Simulation summary

tetragonal HgCuBa₂O₄ [P4/mmm]; r2SCAN+rVV10; unit-cell volume: 143.0 Å³; number of formula units Z: 1
Ca2HfTaSb4 [P2/m]; HSEsol; unit cell volume (Z = 1): 208.5 Å³
hexagonal AuBaH [P-6m2]; r2SCAN+rVV10; unit cell volume: 75.84 Å³; number of formula units Z: 1; volume per atom: 25.28 Å³
cubic RuNi₃Si₈ [Pm-3m]; r²SCAN; unit cell volume (12 atoms): 161.2 Å³; volume per atom: 13.44 Å³
CsTl4F5 [C2/m]; r2SCAN+rVV10; volume of the conventional unit cell (20 atoms): 442.0 Å³; volume per atom: 22.10 Å³
cubic Ti₃ScN₄ [Pm-3m]; GFN1-xTB (tight binding); conventional cell volume: 74.40 Å³; number of atoms in the cell: 8; volume per atom: 9.300 Å³
monoclinic V₂ZnO₆ [C2]; MACE-MPA-0 (machine-learned potential) (remark: doubtful); volume of the unit cell (Z = 2): 269.1 Å³; volume per atom: 14.95 Å³
orthorhombic GaInNSb [Pmm2]; PBE; unit-cell volume: 88.03 Å³; number of atoms in the cell: 4
tetragonal PbSc [P4/mmm]; r²SCAN; unit-cell volume: 48.78 Å³; number of formula units Z: 1; volume per atom: 24.39 Å³
monoclinic HfTlCsO₃ [C2/m]; r²SCAN; unit cell volume: 530.2 Å³; number of atoms in the cell: 24
cubic CoSr₂PO₆ [Fm-3m]; PET-OMat-S (machine-learned potential); volume of the unit cell: 446.8 Å³; number of atoms in the cell: 40
hexagonal Al₃PtTiTa [P-6m2]; r²SCAN; volume of the conventional unit cell: 185.5 Å³; number of atoms in the cell: 12
tetragonal ZnFe₅ [P4/mmm]; PET-OMat-S (machine-learned potential); volume of the conventional unit cell (Z = 1): 71.49 Å³
rhombohedral Ni₃K₂Te₄ [R-3m]; PBE; unit-cell volume (hexagonal axes): 824.9 Å³; number of formula units Z: 3; volume per atom: 30.55 Å³
rhombohedral Bi₂Sb₂S₃ [R-3m]; r2SCAN+rVV10; unit cell volume (hexagonal axes): 582.3 Å³; number of atoms in the cell: 21
MgCdZn2O4 [Pm]; PBEsol; unit cell volume: 107.6 Å³; number of atoms in the cell: 8